Calculated properties

La5Se4Zn in I4/mmm, No. 139 | r2SCAN+rVV10 | modulus of rigidity (G): 26.3 GPa | E-modulus: 69.8 GPa | Poisson coefficient: 0.33 | crystallographic density Dx: 6.27 g/cm3 | hydrostatic bulk modulus: 67.8 GPa | universal anisotropy factor AU: 7.0
elpasolite CrF6NaRb2 | r2SCAN+U | zz component of the Rb electric-field-gradient tensor in its principal axis system: 0.00 ×10²¹ V/m² | zz component of the Na electric-field-gradient tensor in its principal axis system: 0.00 ×10²¹ V/m² | zz component of the Cr electric-field-gradient tensor in its principal axis system: 0.00 ×10²¹ V/m² | zz component of the F electric-field-gradient tensor in its principal axis system: 7.93 ×10²¹ V/m² | electric field gradient asymmetry η at the fluorine nucleus: 0.00
C2Hf3Mo2N3 in R3m, No. 160 | DFT (r2SCAN) (remark: doubtful: it includes the strain energy of another functional's geometry) | E_form: -1.09 eV/atom
CHf2Se in P63/mmc, No. 194 | DFT (r2SCAN) | crystallographic density Dx: 11.73 g/cm3 | E_hull (compound itself excluded from the hull): -99 meV/atom | cohesive energy per atom: 7.02 eV/atom | DOS at EF: 0.15 per eV per atom
orthorhombic perovskite O3SrTc in Pnma, No. 62 | DFT (r2SCAN) | net magnetization: 0.00 μB per atom
GaHf2Ni2Sb in I-42d, No. 122 | DFT (r2SCAN) | E_hull: 0.0 meV/atom | cohesive energy per atom: 5.29 eV/atom | crystallographic density Dx: 10.43 g/cm3 | spin-orbit-corrected formation energy per atom: -0.723 eV/atom
thorium sesquisulfide in Pnma, No. 62, (101) slab | DFT (r2SCAN) (remark: on (101), with the saddle 0.15 eV below the gas) | kinetic barrier to dissociative adsorption of H2 gas with the r2SCAN meta-GGA: 0 eV
CuGaSe4Si in I-4, No. 82, electrons in the conduction band | HSE06+SOC | maximum power factor per unit relaxation time (PF/τ) at 300 K: 6.7 ×10¹⁰ W/(m K² s) | maximum power factor per unit relaxation time (PF/τ) at 600 K: 24 ×10¹⁰ W/(m K² s) | maximum power factor per unit relaxation time (PF/τ) at 900 K: 44 ×10¹⁰ W/(m K² s)
ordered AlP0.5Sb0.5 in P3m1, No. 156, biaxially strained by +3% in the (0001) plane, cell otherwise fixed | DFT (r2SCAN) | average nearest-neighbor distance: 2.494 Å | distance from antimony to the closest atom in its first coordination shell: 2.641 Å | maximum distance from Sb to its first-shell neighbors: 2.697 Å
FePt4 in I4/m, No. 87 | DFT-PBEsol | minimum optical phonon frequency ω_min at the Γ point (imaginary modes negative): 101.4 1/cm
S4Sn3 in C2/m, No. 12, electrons in the conduction band | r2SCAN+SOC (remark: The undoped crystal's own electrons and holes change the coefficient by 10 μV/K or more up to 10¹⁸ per cm³ at 600 K and up to 10¹⁹ at 900 K, and the second set's often at heavier doping and lower temperature too. Those values hang on the gap, and on giving electrons and holes the same relaxation time. r2SCAN usually makes a gap too narrow. HSE06 gives these bands a gap of 0.73 eV) | (PF/τ)_max (300 K, abs(S) ≥ 100 μV/K): 3.5 ×10¹⁰ W/(m K² s) | (PF/τ)_max (600 K, abs(S) ≥ 100 μV/K): 39 ×10¹⁰ W/(m K² s)
AgCuLi4 in Amm2, No. 38 | HISS (remark: doubtful: the cell and its end members may not have kept one structure) | mixing energy relative to Ag5Cu and Li5Cu in the Amm2 structure: -85.99 meV/atom
STeW, neutral S(W) center (6-fold site) in a sheet, pure-element reservoirs, 36-atom supercell | DFT-PBEsol | energy of formation: 4.50 eV
palladium monotelluride in Fm-3m, No. 225 | DFT (r2SCAN) | plasma frequency: 8.59 eV | r.m.s. Fermi speed: 10.4 ×10⁵ m/s | bulk resistivity × electron mean free path: 7.01 ×10⁻¹⁶ Ω m²
Br5I3Mg2V2 in Cm, No. 8 | HSE06+D3(BJ) (remark: not the ground state) | incompressibility: 24 GPa
ZnCrF6 in R-3 | r2SCAN+U | single-crystal elastic constant C11: 60.8 GPa | single-crystal elastic constant C12: -4.7 GPa | single-crystal elastic constant C13: 29.4 GPa | single-crystal elastic constant C33: 102 GPa | single-crystal elastic constant C44: 45.0 GPa | single-crystal elastic constant C14: -18.7 GPa
B12H12IK3 in R-3m, No. 166, electrons in the conduction band | r2SCAN+SOC | maximum power factor per unit relaxation time (PF/τ) at 300 K: 2.7 ×10¹⁰ W/(m K² s) | maximum power factor per unit relaxation time (PF/τ) at 600 K: 7.5 ×10¹⁰ W/(m K² s) | maximum power factor per unit relaxation time (PF/τ) at 900 K: 14 ×10¹⁰ W/(m K² s)
Al2HfZn in P4/mmm, No. 123 | r2SCAN+rVV10 | E_form: -0.42 eV/atom
molybdenum(III) metaphosphate in Cc, No. 9 | r2SCAN+U | modulus of rigidity (G): 36.2 GPa | E-modulus: 87.5 GPa | Poisson coefficient: 0.21 | crystallographic density Dx: 3.24 g/cm3 | hydrostatic bulk modulus: 49.5 GPa | universal anisotropy factor AU: 0.70
BaO6RuSb in P312, No. 149 | r2SCAN shifted to the HSE06 gap | index of refraction at 589 nm for light polarized perpendicular to the c-axis: 2.25 | nc(589 nm): 2.06
LaOSe2Te in P4/nmm, No. 129 | r2SCAN+rVV10 | modulus of rigidity (G): 30 GPa | E-modulus: 79 GPa
tricalcium tungstate in P21/c, No. 14 | DFT (r2SCAN) | electron Fröhlich parameter αe: 3.36 | electron polaron stabilization energy: 240 meV | Fröhlich coupling constant α for holes: 7.13 | ⟨ħω_LO⟩: 68 meV
AsAuBa2 in Fm-3m, No. 225, temperature: 300 | Boltzmann equation in r2SCAN+rVV10 | average κ_lat (r2SCAN+vdW, 300 K): 1.01 W/m·K | smallest principal value of the lattice thermal conductivity tensor at 300 K from the Boltzmann transport equation with r²SCAN: 1.01 W/m·K | lattice thermal conductivity anisotropy ratio κ_max/κ_min at 300 K (BTE, r2SCAN): 1.00 | mean ratio of phonon line width to phonon frequency at 300 K (DFT-BTE, r2SCAN): 3.79 % | relative coherence contribution to the lattice thermal conductivity at 300 K (BTE, r2SCAN): 8.42 %
Mn2CrTaO6 in R3, at 600 K | r2SCAN+U | upper cut-off frequency enclosing 50% of the integrated spectral thermal conductivity κ(ω): 51 1/cm | upper cut-off frequency enclosing 90% of the integrated spectral thermal conductivity κ(ω): 186 1/cm
MgGe3S2Se2 in R-3m | r2SCAN+SOC | V/N: 20.6 A^3/atom
Ba6Ga4O15Y2 in P2/c, No. 13 | hybrid DFT (HSE06) | computed Eg^dir: 5.38 eV | computed band gap with SOC: 5.36 eV | crystallographic density Dx: 5.76 g/cm3 | E_hull (compound itself excluded from the hull): -8 meV/atom
GeI2 on BiClTe | r2SCAN+rVV10 | binding energy between the layers: 10.47 meV Å⁻² | d_int: 3.737 Å | interface dipole potential step: -0.05 eV
VCoSi on ZnTe(001) | DFT (r2SCAN) | interfacial energy: 1.96 J m⁻²
BaSc2Ni9 in R-3m | DFT (r2SCAN) | plasma frequency: 2.71 eV | r.m.s. Fermi speed: 2.09 ×10⁵ m/s | bulk resistivity × electron mean free path: 16.1 ×10⁻¹⁶ Ω m² | ωp,min: 2.34 eV | ħω_p (max): 2.88 eV | figure of merit ρλ along the optimal transport axis: 14.6 ×10⁻¹⁶ Ω m²
La4Bi2SbAs in P2/m | hybrid DFT (HSE06) | computed energy band gap: 0.00 eV
cadmium telluride, Va(Cd)-P(Te) complex | hybrid DFT (HSE06) (remark: the host may rearrange around P_Te–v_Cd(0); P_Te–v_Cd can rearrange into a lower defect) | pair binding energy (positive = bound) for neutral pair from neutral constituents: 0.79 eV
AgNb3O8 in Ibam, No. 72, Sr(Ag) center, in equilibrium with the host's decomposition products | r2SCAN with HSE06 band edges (remark: further charges may be stable) | defect formation energy ΔHD,q (q = +1, EF = EV): -1.24 eV | defect formation energy ΔHD,q (q = 0, EF = EV): 1.79 eV